ZrSnO4 (P-421m) | AM05 (remark: doubtful: it includes the strain energy of another functional's geometry) | total energy with respect to the I41md-ordered phase 1.360 meV atom⁻¹